Task: estimate the DFT (r2SCAN) result for Y$_{2}$PdPt (Pmc2$_{1}$, #26).
Answer: colour CIELAB (L*) 73, colour CIELAB (a*) 4, colour CIELAB (b*) -1 and colour CIELAB (C*) 4

Task: estimate the DFT (r2SCAN) result for Y2Sc2Ge2C (I4/mmm).
Answer: colour CIELAB (L*) 75, colour CIELAB (a*) -2, colour CIELAB (b*) 6 and colour CIELAB (C*) 6

Task: estimate the DFT (r2SCAN) result for Ca$_{2}$ZnGa$_{7}$ (P$\bar{4}$m2, #115).
Answer: colour CIELAB (L*) 82, colour CIELAB (a*) 1, colour CIELAB (b*) -2 and colour CIELAB (C*) 2

Q: What does DFT (r2SCAN) give for Cu2AuSiSe4 (I-42m)?
A: The colour CIELAB (L*) is 57, the colour CIELAB (a*) is -9, the colour CIELAB (b*) is -1 and the colour CIELAB (C*) is 9.

Task: estimate the DFT (r2SCAN) result for Sc$_{3}$Rh$_{2}$In$_{4}$ (P$\bar{6}$, #174).
Answer: colour CIELAB (L*) 77, colour CIELAB (a*) 0.00, colour CIELAB (b*) 2 and colour CIELAB (C*) 2

Q: What does DFT (r2SCAN) give for CaYPt$_{2}$ (P4/mmm, #123)?
A: The colour CIELAB (L*) is 82, the colour CIELAB (a*) is 1, the colour CIELAB (b*) is 14 and the colour CIELAB (C*) is 14.

Q: What does DFT (r2SCAN) give for RhCu2SeS2 (C2/m, No. 12)?
A: The colour CIELAB (L*) is 72, the colour CIELAB (a*) is -3, the colour CIELAB (b*) is 4 and the colour CIELAB (C*) is 5.

Task: estimate the DFT (r2SCAN) result for PtAu4 (Cmmm).
Answer: colour CIELAB (L*) 80, colour CIELAB (a*) 1, colour CIELAB (b*) 5 and colour CIELAB (C*) 5

Q: What does DFT (r2SCAN) give for ZrPt$_{2}$Cu (Pmmn, #59)?
A: The colour CIELAB (L*) is 79, the colour CIELAB (a*) is 0.00, the colour CIELAB (b*) is 3 and the colour CIELAB (C*) is 3.

Q: What does DFT (r2SCAN) give for Ca$_{2}$PdSn$_{8}$ (P4/mmm, #123)?
A: The colour CIELAB (L*) is 90, the colour CIELAB (a*) is -1, the colour CIELAB (b*) is 4 and the colour CIELAB (C*) is 4.

Q: What does DFT (r2SCAN) give for Y$_{4}$SiSe$_{3}$ (Pm$\bar{3}$m, #221)?
A: The colour CIELAB (L*) is 60, the colour CIELAB (a*) is 2, the colour CIELAB (b*) is -1 and the colour CIELAB (C*) is 3.

Q: What does DFT (r2SCAN) give for AuBe$_{5}$ (F$\bar{4}$3m, #216)?
A: The colour CIELAB (L*) is 68, the colour CIELAB (a*) is -2, the colour CIELAB (b*) is -5 and the colour CIELAB (C*) is 5.

Task: estimate the DFT (r2SCAN) result for Pd$_{8}$AgGe$_{2}$ (Immm, #71).
Answer: colour CIELAB (L*) 83, colour CIELAB (a*) 2, colour CIELAB (b*) 5 and colour CIELAB (C*) 5

Q: What does DFT (r2SCAN) give for Ti$_{5}$N$_{2}$ (C2/c, #15)?
A: The colour CIELAB (L*) is 76, the colour CIELAB (a*) is -2, the colour CIELAB (b*) is 1 and the colour CIELAB (C*) is 2.

Task: estimate the DFT (r2SCAN) result for AgZnIn (P3m1, #156).
Answer: colour CIELAB (L*) 93, colour CIELAB (a*) 1, colour CIELAB (b*) -1 and colour CIELAB (C*) 2

Task: estimate the DFT (r2SCAN) result for Sc$_{2}$AsSe (R$\bar{3}$m, #166).
Answer: colour CIELAB (L*) 60, colour CIELAB (a*) -1, colour CIELAB (b*) -6 and colour CIELAB (C*) 6